Computed values

I41/amd YSi2(001) deposited on P4/mmm MnIr(112) by r²SCAN+rVV10 → separation work 4.22 J/m^2, closest atomic contact across the interface 2.30 Å, CPD 0.19 eV
Y4ScAg (P4/mmm, no. 123) by DFT-r2SCAN → σ_abs/V for a small spherical nanoparticle in water at λ = 400–700 nm 21 μm²/μm³, σ_abs/V for a small spherical nanoparticle in water at λ = 700–1350 nm 7.0 μm²/μm³
Y3Co2In4 (P-6, no. 174) by DFT-HSE06 → formation energy -0.32 eV/atom
HfZrPtS6 (P3m1, no. 156), lattice parameters set to HfTiPtS6 values by HSEsol → calculated band gap Eg 1.03 eV
LaZnPO (P4/nmm), Zn vacancy by DD-RSH-CAM (remark: further charges may be stable) → charge-state transition level (+2/0) referenced to the VBM 0.23 eV, charge-state transition level (+2/0) under the CBM 1.51 eV, charge-state transition level (0/-2) referenced to the VBM 0.41 eV, charge-state transition level (0/-2) under the CBM 1.33 eV
Ca3RhZn (Pmmn, no. 59) by DFT-r2SCAN → average QTAIM atomic volume of Ca 17.0 Å³, average QTAIM atomic volume of Rh 41.7 Å³, average QTAIM atomic volume of Zn 39.6 Å³
LaBeTiN3 (P21/m, no. 11) by DFT-r2SCAN → volume 11.7 Å3/atom
K4Sn2Ge2As2SbP (Pm, no. 6), 2/2 superlattice by DFT-r2SCAN → D_calc 3.853 g/cc, avg. NN distance rNN 2.861 Å, cell length a 7.034 Å, length of lattice vector b 4.074 Å, lattice parameter c 25.32 Å, conventional unit-cell parameter β 90.13 degrees
Sr2CoSi2O7 (P-421m) by r²SCAN+U → formation energy relative to the convex hull 0.0 meV/atom, D_calc 4.01 g/cc
Li2Sm2Ge3 (Cmcm, no. 63) by DFT-r2SCAN → free-carrier plasma frequency 2.1 eV, root mean square electron velocity on the Fermi surface 0.42 ×10⁶ m/s, electron–phonon coupling-weighted log-average phonon energy ħω_log 15 meV, Allen–Dynes root-mean-square phonon frequency ω2 19 meV, λ⟨ω²⟩ 92 meV², phonon energy at 50% of the integrated e-ph coupling strength λ 15 meV
TaIr2 (Cmcm, no. 63) by BLYP (remark: doubtful: it includes the strain energy of another functional's geometry) → formation energy -0.59 eV/atom
Ag2Au8Ge (P4/mmm, no. 123) by DFT-r2SCAN → compression modulus 126 GPa
Sr2CaMg6 (P6/mmm, no. 191) by DFT-r2SCAN → real part of the relative permittivity at 633 nm -9.6, dielectric loss factor ε″ at 633 nm wavelength 7.7
beta-germanium disulfide (P21/c, no. 14), Co(Ge) center, Wyckoff site 4e at 0.33, 0.15, 0.72, growth conditions giving the lowest defect formation energy by r²SCAN+rVV10 with HSE06 band edges → defect formation energy at the valence band maximum (q = +1) 1.67 eV, defect formation energy at the valence band maximum (q = 0) 2.15 eV, defect formation energy at the valence band maximum (q = -1) 3.56 eV, defect formation energy at the valence band maximum (q = -2) 6.13 eV, defect formation energy at the valence band maximum (q = -3) 10.11 eV
La2SnSe (I41/amd) by r²SCAN+rVV10 → magnetic moment 0.00 Bohr magnetons per atom
ScBC (P63/mmc), (0001) surface by BEEF-vdW, on RPBE's structures → energy of adsorption Ead of hydrogen at the BEEF-vdW level -1.17 eV, CO adsorption energy (BEEF-vdW) -2.54 eV, hydrogen adsorption energy minus CO adsorption energy calculated with the BEEF-vdW functional 1.38 eV
Mg3AuSn (Pmma) by DFT-r2SCAN → formation energy -0.30 eV/atom
Dy2Mo3O12 (P-421m) by DFT-HSE06 → volume 16.9 Å3/atom
CoPd4Ni2Cu (P4mm) by DFT-PBEsol → volume 12.7 Å3/atom
indium arsenide, H(As) center by r²SCAN+rVV10 with HSE06 band edges (remark: further charges may be stable) → charge-state transition level (+2/0) referenced to the VBM 0.31 eV, charge-state transition level (+2/0) under the CBM 0.11 eV
Ti5NbAl6 (Immm, no. 71), O(i)^{0} center, cell size N_atoms = 36 by DFT-r2SCAN → maximum displacement of a host atom from its unrelaxed position 0.242 Å
SnPtS2Te2 (Imm2, no. 44), [010] axis strained uniaxially by -1% by DFT-HSE06 (remark: doubtful) → calculated band gap Eg 0.26 eV
LaMn2Si2B (P4/mmm, no. 123) by DFT-r2SCAN → average net Bader charge per La atom 1.46 e, average net Bader charge per Mn atom 0.51 e, average net Bader charge per Si atom -0.78 e, average net Bader charge per B atom -0.91 e
K2RuCl4Br2 (I4/mmm, no. 139), (1 0 0) face, 10.4 Å thin film by DFT-PBEsol → DOS within ~0.2 eV of EF 0.644 states/eV per atom, spin polarization near EF -99.88 %, maximum site-projected spin moment 1.324 μB